First-principles data

formula & space group & method & remark & directionally averaged hole effective mass (harmonic mean) [m_e] & G_H [GPa] & Young's modulus E in the Hill approximation [GPa] & ω_max(Γ) of the simulation cell [cm^-1] & Poisson's ratio (Hill) \\
\hline
Ga4BrCl3 & Cm & r2SCAN+D3(BJ) & doubtful: it relaxed to a cell whose proportions differ from the given one's by over 8% & 0.213 & 13.36 & 32.31 & 331.1 & 0.209 \\